{"formula": "BaSi2O2N2", "sg": "Pbcn, #60", "case": "C_N center, in the growth that favours it most", "xc": "r2SCAN with HSE06 band edges", "charge-state +1 formation energy (E_F at the VB maximum) [eV]": 1.41, "charge-state 0 formation energy (E_F at the VB maximum) [eV]": 2.15, "charge-state -1 formation energy (E_F at the VB maximum) [eV]": 4.42}
{"formula": "Ga3AlP4", "sg": "I-42m, #121", "case": "P_Ga center, site 2a at 0 0 0, in the growth that favours it most", "xc": "r2SCAN with HSE06 band edges", "charge-state +2 formation energy (E_F at the VB maximum) [eV]": -0.35, "charge-state +1 formation energy (E_F at the VB maximum) [eV]": 0.67, "charge-state 0 formation energy (E_F at the VB maximum) [eV]": 2.02, "charge-state -1 formation energy (E_F at the VB maximum) [eV]": 4.02, "charge-state -2 formation energy (E_F at the VB maximum) [eV]": 6.36, "charge-state -3 formation energy (E_F at the VB maximum) [eV]": 9.40}
{"formula": "Ga7AlO12", "sg": "P-1, #2", "case": "Al_Ga center, site 2i at 0.09 0.09 0.7, in the growth that favours it most", "xc": "r2SCAN with HSE06 band edges", "charge-state 0 formation energy (E_F at the VB maximum) [eV]": 0.00}
{"formula": "Cu2InAlS4", "sg": "I-42m, #121", "case": "Sn_In center, in the growth that favours it most", "xc": "r2SCAN with HSE06 band edges", "charge-state +1 formation energy (E_F at the VB maximum) [eV]": -0.25, "charge-state 0 formation energy (E_F at the VB maximum) [eV]": 0.81, "charge-state -1 formation energy (E_F at the VB maximum) [eV]": 2.26}
{"formula": "HfOS", "sg": "P213", "case": "interstitial S, in the growth that favours it most", "xc": "r2SCAN with HSE06 band edges", "charge-state +2 formation energy (E_F at the VB maximum) [eV]": 2.37, "charge-state +1 formation energy (E_F at the VB maximum) [eV]": 3.16, "charge-state 0 formation energy (E_F at the VB maximum) [eV]": 3.73, "charge-state -1 formation energy (E_F at the VB maximum) [eV]": 7.57, "charge-state -2 formation energy (E_F at the VB maximum) [eV]": 9.81}
{"formula": "KSi2P3", "sg": "C2/c, #15", "case": "K_i center, in the growth that favours it most", "xc": "r2SCAN with HSE06 band edges", "charge-state +1 formation energy (E_F at the VB maximum) [eV]": 0.52, "charge-state 0 formation energy (E_F at the VB maximum) [eV]": 2.16}
{"formula": "Na2BeSiO4", "sg": "P21/c", "case": "interstitial Si, in the growth that favours it most", "xc": "r2SCAN with HSE06 band edges", "charge-state +3 formation energy (E_F at the VB maximum) [eV]": -4.12, "charge-state +2 formation energy (E_F at the VB maximum) [eV]": -2.37, "charge-state +1 formation energy (E_F at the VB maximum) [eV]": 2.56, "charge-state 0 formation energy (E_F at the VB maximum) [eV]": 6.12, "charge-state -1 formation energy (E_F at the VB maximum) [eV]": 11.15}
{"formula": "Mg2Al2S5", "sg": "P-3m1, #164", "case": "Ni_Mg center, in the growth that favours it most", "xc": "r2SCAN+rVV10 with HSE06 band edges", "charge-state +2 formation energy (E_F at the VB maximum) [eV]": -0.61, "charge-state +1 formation energy (E_F at the VB maximum) [eV]": -0.27, "charge-state 0 formation energy (E_F at the VB maximum) [eV]": 0.32, "charge-state -1 formation energy (E_F at the VB maximum) [eV]": 3.20, "charge-state -2 formation energy (E_F at the VB maximum) [eV]": 6.58}
{"formula": "rock-salt MgS", "sg": "Fm-3m", "case": "Cu on Mg's site, in the growth that favours it most", "xc": "r2SCAN with HSE06 band edges", "charge-state +1 formation energy (E_F at the VB maximum) [eV]": 0.40, "charge-state 0 formation energy (E_F at the VB maximum) [eV]": 1.00, "charge-state -1 formation energy (E_F at the VB maximum) [eV]": 2.62}
{"formula": "KSc2F7", "sg": "Cmmm, #65", "case": "F_i center, in the growth that favours it most", "xc": "r2SCAN with HSE06 band edges", "charge-state +1 formation energy (E_F at the VB maximum) [eV]": 0.59, "charge-state 0 formation energy (E_F at the VB maximum) [eV]": 1.25, "charge-state -1 formation energy (E_F at the VB maximum) [eV]": 3.39}
{"formula": "orthorhombic perovskite SrZrO3", "sg": "Pnma, #62", "case": "Cl_O center, site 4c at 0.48 0.25 0.57, in the growth that favours it most", "xc": "r2SCAN with HSE06 band edges", "remark": "further charges may be stable", "charge-state +1 formation energy (E_F at the VB maximum) [eV]": -2.17, "charge-state 0 formation energy (E_F at the VB maximum) [eV]": 3.14}
{"formula": "AgZn2GaO4", "sg": "I-42m, #121", "case": "N_O center, in equilibrium with the phases into which the crystal would decompose", "xc": "r2SCAN with HSE06 band edges", "remark": "further charges may be stable", "charge-state +1 formation energy (E_F at the VB maximum) [eV]": 3.82, "charge-state 0 formation energy (E_F at the VB maximum) [eV]": 4.41, "charge-state -1 formation energy (E_F at the VB maximum) [eV]": 6.10}
{"formula": "KTaS5", "sg": "P2_1/c, #14", "case": "V_Ta center, site 4e at 0.04 0.07 0.74, in the growth that favours it most", "xc": "r2SCAN with HSE06 band edges", "remark": "further charges may be stable", "charge-state +3 formation energy (E_F at the VB maximum) [eV]": 1.33, "charge-state +2 formation energy (E_F at the VB maximum) [eV]": 1.10, "charge-state +1 formation energy (E_F at the VB maximum) [eV]": 0.99, "charge-state 0 formation energy (E_F at the VB maximum) [eV]": 1.63, "charge-state -1 formation energy (E_F at the VB maximum) [eV]": 3.81}
{"formula": "CaAl2Si2-type BaCd2As2", "case": "V_Ba center, in the growth that favours it most", "xc": "r2SCAN+rVV10 with HSE06 band edges", "charge-state 0 formation energy (E_F at the VB maximum) [eV]": 1.59, "charge-state -1 formation energy (E_F at the VB maximum) [eV]": 1.60, "charge-state -2 formation energy (E_F at the VB maximum) [eV]": 1.66}
{"formula": "cubic KY3F10", "case": "H_i center, in the growth that favours it most", "xc": "r2SCAN with HSE06 band edges", "charge-state +1 formation energy (E_F at the VB maximum) [eV]": -3.85, "charge-state 0 formation energy (E_F at the VB maximum) [eV]": 2.94, "charge-state -1 formation energy (E_F at the VB maximum) [eV]": 7.82}
{"formula": "AgAsTeO6", "sg": "P-31c", "case": "N on O's site, in equilibrium with the phases into which the crystal would decompose", "xc": "r2SCAN with HSE06 band edges", "charge-state 0 formation energy (E_F at the VB maximum) [eV]": 4.23, "charge-state -1 formation energy (E_F at the VB maximum) [eV]": 5.54}
{"formula": "As2Se2S", "sg": "C2/m, #12", "case": "F_S center, in the growth that favours it most", "xc": "r2SCAN+rVV10 with HSE06 band edges", "charge-state +1 formation energy (E_F at the VB maximum) [eV]": -0.08, "charge-state 0 formation energy (E_F at the VB maximum) [eV]": 0.96, "charge-state -1 formation energy (E_F at the VB maximum) [eV]": 1.40}
{"formula": "AuAsS", "sg": "Pca2_1, #29", "case": "Se_S center, in the growth that favours it most", "xc": "r2SCAN+rVV10 with HSE06 band edges", "charge-state 0 formation energy (E_F at the VB maximum) [eV]": -0.01, "charge-state -2 formation energy (E_F at the VB maximum) [eV]": 2.44}
{"formula": "Cu2HgSnTe2Se2", "sg": "C2, #5", "case": "Li_Hg center, in the growth that favours it most", "xc": "r2SCAN+rVV10 with HSE06 band edges", "charge-state 0 formation energy (E_F at the VB maximum) [eV]": 0.43, "charge-state -1 formation energy (E_F at the VB maximum) [eV]": 0.47}
{"formula": "In4As3P", "sg": "Pmm2, #25", "case": "P_As center, site 2g at 0 0.25 0.75, in the growth that favours it most", "xc": "r2SCAN+rVV10 with HSE06 band edges", "charge-state 0 formation energy (E_F at the VB maximum) [eV]": -0.03}
{"formula": "Mg2Ti3O8", "sg": "P6_3mc, #186", "case": "O_i center, in the growth that favours it most", "xc": "r2SCAN with HSE06 band edges", "remark": "further charges may be stable", "charge-state 0 formation energy (E_F at the VB maximum) [eV]": 2.76, "charge-state -1 formation energy (E_F at the VB maximum) [eV]": 5.89}
{"formula": "alpha-TeO2", "case": "Cl_O center, in the growth that favours it most", "xc": "r2SCAN with HSE06 band edges", "charge-state +1 formation energy (E_F at the VB maximum) [eV]": -0.64, "charge-state 0 formation energy (E_F at the VB maximum) [eV]": 2.64, "charge-state -1 formation energy (E_F at the VB maximum) [eV]": 5.46}
{"formula": "AgCdInSe3", "sg": "Cm, #8", "case": "Cd_In center, in the growth that favours it most", "xc": "r2SCAN+rVV10 with HSE06 band edges", "remark": "further charges may be stable", "charge-state +1 formation energy (E_F at the VB maximum) [eV]": 1.41, "charge-state 0 formation energy (E_F at the VB maximum) [eV]": 0.58, "charge-state -1 formation energy (E_F at the VB maximum) [eV]": 0.76}
{"formula": "Ga4TiO8", "sg": "C2/m, #12", "case": "F_O center, site 4i at 0.17 0 0.22, in the growth that favours it most", "xc": "r2SCAN with HSE06 band edges", "remark": "further charges may be stable", "charge-state +1 formation energy (E_F at the VB maximum) [eV]": -3.55}